DFT (LDA) run on CuTaO₃ [R3̄c, #167] finished: unit cell volume (hexagonal axes, 30 atoms) = 321.4 Å³
MACE-MPA-0 (machine-learned potential) run on MgLaNi2Ga2 [P-3m1] finished: unit cell volume (6 atoms) = 110.0 Å³
DFT-PBEsol run on K2PbHfTe4 [P2/m] finished: cell volume (8 atoms) = 272.4 Å³
r2SCAN+rVV10 run on Cs₃CrS₄ [Cm, #8] finished: volume of the conventional unit cell (16 atoms) = 515.7 Å³, volume per atom = 32.23 Å³
DFT-r2SCAN run on Zr₃O₅ [C2/c, #15] finished: volume of the unit cell (Z = 4) = 422.6 Å³
DFT (LDA) run on VNbCP [R3m, #160] finished: unit-cell volume (hexagonal axes) = 145.6 Å³, number of formula units Z = 3
MACE-MPA-0 (a learned potential that was trained on PBE), at its own relaxed structure and not DFT's run on YRh₂ [Fd3̄m, #227] finished: unit cell volume = 438.0 Å³, number of atoms in the cell = 24
PET-MAD-S 1.6 (machine-learned potential) run on InSn [P6₃/mmc, #194] finished: unit cell volume (Z = 2) = 115.5 Å³, volume per atom = 28.87 Å³
DFT-r2SCAN run on PbGeSTe [Cm] finished: cell volume V = 450.9 Å³, number of formula units Z = 4, volume per atom = 28.18 Å³
DFT-HSE06 run on zabuyelite (lithium carbonate) [C2/c, #15] finished: volume of the conventional unit cell = 235.0 Å³, number of formula units Z = 4, volume per atom = 9.790 Å³
vdW-DF2 run on KGaF3 [P-1] finished: unit cell volume (10 atoms) = 182.4 Å³, volume per atom = 18.24 Å³
DFT-PBE run on Ge₅SnN₈ [F4̄3m, #216] finished: unit-cell volume (56 atoms) = 607.3 Å³, volume per atom = 10.84 Å³
DFT-PBEsol run on Sc₃AlN₄ [P6̄m2, #187] finished: cell volume = 99.47 Å³, number of formula units Z = 1
r2SCAN+U run on TiV₂O₇ [Pa3̄, #205] finished: volume of the conventional unit cell = 630.8 Å³, number of atoms in the cell = 40
DFT-r2SCAN run on CrAl₄Si₂ [Cmcm, #63] finished: unit cell volume = 411.0 Å³, number of atoms in the cell = 28
r2SCAN+U run on manganese niobate [Pbcn, #60] finished: conventional cell volume (Z = 4) = 425.2 Å³
DFT-PBEsol run on Sc₂GeTe₄ [I4̄m2, #119] finished: volume of the conventional unit cell = 389.3 Å³, number of formula units Z = 2
r2SCAN+rVV10 run on Cs₂TlBiSb₂ [Pmn2₁, #31] finished: unit cell volume (12 atoms) = 478.3 Å³, volume per atom = 39.86 Å³
SevenNet-l3i5 (machine-learned potential) run on Al₃PSb₂ [P3m1, #156] finished: unit cell volume = 320.8 Å³, number of formula units Z = 2
r2SCANh run on Bi₂CdGeO₆ [Pc, #7] finished: unit cell volume (Z = 2) = 299.6 Å³
DFT-r2SCAN run on BaMg₂Bi₂ [Fmmm, #69] finished: cell volume (Z = 4) = 649.6 Å³
PET-OMat-S (machine-learned potential) run on Ti₃HfCP₃ [R3m, #160] finished: conventional cell volume (hexagonal axes, 24 atoms) = 353.1 Å³
PET-OMat-S (machine-learned potential) run on CsCl-type iron rhodium finished: unit cell volume (Z = 1) = 27.07 Å³, volume per atom = 13.54 Å³
DFT-r2SCAN run on gallium vanadate [I4̄, #82] finished: unit cell volume = 233.5 Å³, number of atoms in the cell = 12